DFT results

[r2SCAN+rVV10] UOBr2 in Cm: hole mass mh along the layers = 5.6 m0, hole DOS effective mass = 9.5 m0, effective DOS Nv (T = 300 K) = 7.4e+20 per cm³, ΔE to next VB (same spin) = 0.00 eV, splitting between the highest spin-up and highest spin-down valence states = 1.46 eV
[r2SCAN+rVV10] C20H20MnN2O8 in P-1: hole mass mh along the layers = 28 m0, hole DOS effective mass = 12 m0, effective DOS Nv (T = 300 K) = 9.9e+20 per cm³, ΔE to next VB (same spin) = 0.18 eV, splitting between the highest spin-up and highest spin-down valence states = 1.05 eV